Calculated properties

At the r2SCAN meta-GGA level, intermetallic CaLa6Sc (space group P4/mmm, #123) shows an intraband plasma frequency of 1.85 eV, a vF,rms of 2.41 ×10⁵ m/s, a figure of merit ρ0λ of 39.3 ×10⁻¹⁶ Ω m², a minimum plasma frequency of 1.57 eV, a maximum plasma frequency of 1.97 eV and a product of resistivity and electron mean free path along the most favourable axis of 34.9 ×10⁻¹⁶ Ω m². According to r2SCAN+SOC, conduction-band electrons in wolframite-type gallium orthoniobate has a Seebeck coefficient α for a doping density of 1e+18/cm³ at 300 K of -595 uV/K, a Seebeck coefficient α for a doping density of 1e+19/cm³ at 300 K of -398 uV/K, a Seebeck coefficient α for a doping density of 1e+20/cm³ at 300 K of -213 uV/K and a Seebeck coefficient α for a doping density of 1e+21/cm³ at 300 K of -103 uV/K. At the r2SCAN meta-GGA level, intermetallic Pd6AgAu5 (space group P2/m, #10) shows an imaginary part of the dielectric constant due to interband transitions at 3 eV of 12 and an imaginary part of the dielectric constant due to interband transitions at 5 eV of 4.9. According to HSE06+SOC, Cd0.625Mg0.375Se0.875Te0.125/Hg0.4375Cd0.1875Mg0.375Se on GaSb(001) has a conduction-band offset (Hg0.4375Cd0.1875Mg0.375Se minus Cd0.625Mg0.375Se0.875Te0.125) of -0.592 eV, a valence-band offset (Cd0.625Mg0.375Se0.875Te0.125 minus Hg0.4375Cd0.1875Mg0.375Se) of -0.018 eV, a calculated energy gap of Cd0.625Mg0.375Se0.875Te0.125 of 1.840 eV and a calculated energy gap of Hg0.4375Cd0.1875Mg0.375Se of 1.230 eV. At the r2SCAN+rVV10 level, the (110) surface of TiCoNiZn (space group F-43m) (8.1 Å film) shows a density of states within about 0.2 eV of the Fermi energy of 0.664 states/eV per atom. At the r2SCAN with HSE06 band edges level, a beryllium substitutional on aluminum in rhombohedral tetraaluminium tricarbide (6c (0, 0, 0.29)) shows a (-/0) CTL above the VBM of 0.09 eV and a (-/0) CTL below the CBM of 2.07 eV. At the r2SCAN+U+rVV10 level, RbMoCl6 (space group Cm) shows an electron density-of-states effective mass of 6.9 m0, an effective density of states in the conduction band at 300 K of 4.6e+20 cm⁻³, a splitting between the lowest CB and the next like-spin CB of 0.01 eV, a mh* of 15 m0, a density-of-states mass md* for holes of 13 m0 and an effective density of states for holes at T = 300 K of 1.1e+21 cm⁻³. According to r2SCAN+U, the strontium manganese rhenium oxide Sr2MnReO6 (space group P21/c, #14) has an E_f of -2.59 eV atom⁻¹. At the r2SCAN meta-GGA level, intermetallic Dy6Ni2Sn (space group Immm, #71) shows a maximum ρλ over the transport axes of 38.9 ×10⁻¹⁶ Ω m². At the r2SCAN meta-GGA level, CoRh2Se4 (space group C2/m) shows a density ρ of 7.41 g/cm³, an energy relative to the most stable decomposition products of 34 meV per atom, a cohesive energy per atom of 4.11 eV atom⁻¹ and a D(EF) of 0.02 per eV per atom. According to r2SCAN+rVV10 and r2SCAN, TeSe2 (space group C2) has a Frohlich constant for electrons of 0.150, a polaron binding energy E_pol (electron) of 2.4 meV, a polaron effective mass m*p (electron) of 0.15 m0 and a mean LO phonon frequency ωLO of 16 meV. According to MGGAC, Ir2BiAsS2 (space group P21) has a CBM effective mass of 0.96 m0. At the r2SCAN meta-GGA level, the scandium copper arsenide ScCuAs2 (space group P4/nmm, #129) shows a bare conduction-electron plasma energy Ep of 5.15 eV, a minimum Drude plasma frequency over polarization directions of 1.61 eV, a lowest plasmon energy of 17.71 eV, a solar-weighted absorptance of an optically thick sample of 43 %, a luminous transmittance of a 10 nm thick film of 25 % and a width of the hyperbolic region of 0.55 eV. At the r2SCAN+U level, AgV2O5 (space group Pnma) shows an E_f of -2.01 eV atom⁻¹. According to r2SCAN meta-GGA, NaAg2F3 (space group Pmmn) has an E_f of -1.75 eV atom⁻¹. At the r2SCAN+rVV10 level, the thallium holmium selenide TlHoSe2 (space group R-3m, #166) (for T = 600 K) shows a lattice component of thermal conductivity (κl) of 0.75 W/m-K, a kL (no isotope scattering) of 0.75 W/m-K, a lattice thermal conductivity at a grain size of 100 nm of 0.64 W/m-K, a phonon thermal diffusivity of 0.51 mm²/s, a constant-volume heat capacity of 1.46 MJ/(m³ K) and a mode-heat-capacity-weighted average anharmonic linewidth as a percentage of frequency of 6.8. At the r2SCAN meta-GGA level, NbV2Sn (space group P4/mmm) shows an electronic DOS at the Fermi energy of 0.76 per eV per atom. According to r2SCAN+U+rVV10, the potassium silver nickel bromide K2AgNiBr6 (space group I4/m, #87) has an Ag atomic magnetic moment μ(Ag) of -0.22 μB and a Ni atomic magnetic moment μ(Ni) of 1.51 μB. According to DFT (PBEsol), AgAl3As2Te2 (space group P-4m2, #115) has a cell volume per atom of 26.3 A^3/atom. According to DFT (PBEsol), the silver boride Ag2B (space group P63/mmc, #194) has a softest optical mode frequency at q = 0 (negative if unstable) of 60.70 cm⁻¹. According to r2SCAN meta-GGA, intermetallic Sc6CoRu (space group I4/mmm, #139) has a bulk modulus B0 of 74 GPa. According to r2SCAN+U+rVV10, manganese(IV) fluoride (MnF4) (space group P21/c, #14) has an elastic stiffness constant C44 of 35.5 GPa, an elastic stiffness constant C55 of 21.4 GPa, an elastic stiffness constant C66 of 13.1 GPa, an elastic stiffness constant C15 of -0.3 GPa, an elastic stiffness constant C25 of -1.1 GPa and an elastic stiffness constant C35 of -6.4 GPa. At the r2SCAN meta-GGA level, Y2AgHg (space group Fm-3m) shows a shortest Y–Ag distance of 3.17 angstrom and a shortest Y–Hg distance of 3.17 angstrom. According to r2SCAN meta-GGA, ordered Cd0.2Zn0.8Se (space group R3m, #160) (remark: signs depend on the cell's orientation) has a r33 (ionic) of -0.29 pm/V, a r22 (ionic) of 0.32 pm/V, a r51 (ionic) of 0.24 pm/V and a r13 (ionic) of 0.09 pm/V. At the r2SCAN+rVV10 level, the lithium calcium bromide Li2CaBr4 (space group C2/m, #12) shows an rms atomic displacement of lithium per Cartesian direction at 298 K of 0.197 angstrom, an rms atomic displacement of calcium per Cartesian direction at 298 K of 0.151 angstrom and an rms atomic displacement of bromine per Cartesian direction at 298 K of 0.169 angstrom. According to r2SCAN+U, Ra2CrF6 (space group Cmce) has a calculated E_gap of 2.59 eV. According to r2SCAN meta-GGA, BaPt2Al3 (space group C2/m) has a number of 5p electrons per barium atom in filled states of 6.0, a centroid of the occupied Ba 5p PDOS (EF = 0) of -13.37 eV, a number of 5d electrons per platinum atom in filled states of 9.1, a centroid of the occupied Pt 5d PDOS (EF = 0) of -3.85 eV, a number of 3p electrons per aluminum atom in filled states of 2.3 and a centroid of the occupied Al 3p PDOS (EF = 0) of -3.61 eV. At the r2SCAN with HSE06 band edges level, ZrNi2Ga on α-Ga2O3(0001) (remark: this method failed its lab check) shows an n-type Schottky barrier height of 0.06 eV and a p-type Schottky barrier height of 4.56 eV. At the r2SCAN meta-GGA level, intermetallic YAg2Al2 (space group I4/mmm, #139) shows an average Y Bader charge of 1.75 e, an average Ag Bader charge of -2.03 e and an average Al Bader charge of 1.15 e. At the r2SCAN meta-GGA level, intermetallic Co2NiAl (space group I-4m2, #119) shows a net magnetic moment μ of 0.97 μB per atom. According to r2SCAN+rVV10, titanium disulphide (TiS2) (space group P63mc, #186) has an energy above the ground-state hull of 6 meV per atom, a cohesive energy per atom of 5.20 eV atom⁻¹ and a density ρ of 3.15 g/cm³. When TiS2 (P-3m1) is measured, the cohesive energy is 4.94 eV per atom (heats of formation) and the density is 3.22 g/cm³ (approximate). At the r2SCAN meta-GGA level, NaLiZn3O4 (space group Cm) shows a r2SCAN gap without SOC of 1.94 eV.